Computed values

24R-carborundum by DFT-r2SCAN -> excess energy of the non-polar reference phase over the polar crystal 462 meV atom⁻¹
monoclinic AsSe₂ in #5 by r2SCAN+rVV10 -> excess energy of the non-polar reference phase over the polar crystal 22.0 meV atom⁻¹
triclinic LaBi₃Ni₄O₁₂ in #1 by r2SCAN+U -> excess energy of the non-polar reference phase over the polar crystal 126 meV atom⁻¹
rhombohedral CaBiO₃ in #146 by DFT-r2SCAN -> excess energy of the non-polar reference phase over the polar crystal 61.6 meV atom⁻¹